First-principles data

HfAuGa (F4̄3m), element: Au / PBEsol, harmonic, at constant volume / PBEsol harmonic phonon heat capacity CV at 298 K 72.0 J/(mol K)